monoclinic Mg2YSbN4 (space group P2/c, #13) | r²SCAN+rVV10 | unit cell volume (Z = 2) 186.2 Å³